Computed values

the study of adsorption in HSE06+D4 (starting from r2SCAN+rVV10's structures) run on MgP2 in Pna21, (100) surface finished: E_ads of CO (HSE06+D4) = -0.51 eV